DFT results

We ran r2SCAN+rVV10 on C24H20O4PRe [I-4] and found that its 3p-projected electron count per P site in the occupied bands is 2.2, its centroid of the occupied P 3p PDOS (E_VBM = 0) is -4.89 eV, its 2p-projected electron count per O site in the occupied bands is 4.7 and its centroid of the occupied O 2p PDOS (E_VBM = 0) is -1.73 eV.
When LuAl3(BO3)4 [R32] is calculated with r²SCAN, the 5d-projected electron count per Lu site in the occupied bands is 1.1, the centroid of the occupied Lu 5d PDOS (E_VBM = 0) is -3.19 eV, the 4f-projected electron count per Lu site in the occupied bands is 14, the centroid of the occupied Lu 4f PDOS (E_VBM = 0) is -2.37 eV, the 3p-projected electron count per Al site in the occupied bands is 0.7 and the centroid of the occupied Al 3p PDOS (E_VBM = 0) is -4.46 eV.
When KLiTlI3 [P21/m] is calculated with r2SCAN+rVV10, the 3p-projected electron count per K site in the occupied bands is 6.0, the centroid of the occupied K 3p PDOS (E_VBM = 0) is -13.13 eV, the 6s-projected electron count per Tl site in the occupied bands is 2.0, the centroid of the occupied Tl 6s PDOS (E_VBM = 0) is -3.76 eV, the 6p-projected electron count per Tl site in the occupied bands is 0.9 and the 5p-projected electron count per I site in the occupied bands is 5.5.
When Hf2Pt3Ag [P4mm] is calculated with r²SCAN, the 5d-projected electron count per Hf site in the occupied bands is 2.9, the Hf 5d-band center vs. EF (occupied states) is -3.01 eV, the 5d-projected electron count per Pt site in the occupied bands is 9.0, the Pt 5d-band center vs. EF (occupied states) is -3.29 eV, the 4d-projected electron count per Ag site in the occupied bands is 9.7 and the Ag 4d-band center vs. EF (occupied states) is -5.22 eV.
When Ba2CuZnO4 [P4/mmm] is calculated with r2SCAN+U, the 5p-projected electron count per Ba site in the occupied bands is 5.9, the centroid of the occupied Ba 5p PDOS (E_VBM = 0) is -11.54 eV, the 3d-projected electron count per Cu site in the occupied bands is 9.2, the centroid of the occupied Cu 3d PDOS (E_VBM = 0) is -3.85 eV, the 3d-projected electron count per Zn site in the occupied bands is 9.8 and the centroid of the occupied Zn 3d PDOS (E_VBM = 0) is -7.29 eV.
We ran r²SCAN on Y2CoSn2 [C2/m] and found that its 4d-projected electron count per Y site in the occupied bands is 2.1, its Y 4d-band center vs. EF (occupied states) is -2.03 eV, its 3d-projected electron count per Co site in the occupied bands is 7.9, its Co 3d-band center vs. EF (occupied states) is -1.83 eV, its 5s-projected electron count per Sn site in the occupied bands is 1.4 and its Sn 5s-band center vs. EF (occupied states) is -7.78 eV.
When Li2Tl3NpSe6 [C2/m] is calculated with r2SCAN+rVV10, the 4p-projected electron count per Se site in the occupied bands is 4.5 and the Se 4p-band center vs. EF (occupied states) is -2.07 eV.
When CsAcGeO4 [P21/m] is calculated with r²SCAN, the 5p-projected electron count per Cs site in the occupied bands is 5.9, the centroid of the occupied Cs 5p PDOS (E_VBM = 0) is -6.63 eV, the 6d-projected electron count per Ac site in the occupied bands is 1.1, the centroid of the occupied Ac 6d PDOS (E_VBM = 0) is -1.97 eV, the 5f-projected electron count per Ac site in the occupied bands is 0.4 and the centroid of the occupied Ac 5f PDOS (E_VBM = 0) is -1.73 eV.
When Lu2FeAl4Ge2 [I4/mmm] is calculated with r²SCAN, the 3p-projected electron count per Al site in the occupied bands is 2.1, the Al 3p-band center vs. EF (occupied states) is -3.87 eV, the 4s-projected electron count per Ge site in the occupied bands is 1.3, the Ge 4s-band center vs. EF (occupied states) is -8.88 eV, the 4p-projected electron count per Ge site in the occupied bands is 3.0 and the Ge 4p-band center vs. EF (occupied states) is -3.04 eV.
When CaLaIr4Ga4 [P4/mmm] is calculated with r²SCAN, the 5d-projected electron count per La site in the occupied bands is 2.0, the La 5d-band center vs. EF (occupied states) is -3.11 eV, the 4f-projected electron count per La site in the occupied bands is 0.2, the La 4f-band center vs. EF (occupied states) is -2.05 eV, the 5d-projected electron count per Ir site in the occupied bands is 8.1 and the Ir 5d-band center vs. EF (occupied states) is -2.63 eV.
When Y2Nb2C3 [C2/m] is calculated with r²SCAN, the 4d-projected electron count per Y site in the occupied bands is 2.0, the 4d-projected electron count per Nb site in the occupied bands is 3.9, the 2p-projected electron count per C site in the occupied bands is 3.2 and the C 2p-band center vs. EF (occupied states) is -2.94 eV.
We ran r²SCAN on Sr2Zn4GaSi3 [P-4m2] and found that its 3d-projected electron count per Zn site in the occupied bands is 9.9, its Zn 3d-band center vs. EF (occupied states) is -7.74 eV, its 4s-projected electron count per Ga site in the occupied bands is 1.5, its Ga 4s-band center vs. EF (occupied states) is -6.15 eV, its 4p-projected electron count per Ga site in the occupied bands is 2.8 and its Ga 4p-band center vs. EF (occupied states) is -3.12 eV.